DFT results

At the DFT (r2SCAN) level, Pt2FeAl in P4/mmm shows a resistivity × MFP, worst axis of 15.0 ×10⁻¹⁶ Ω m².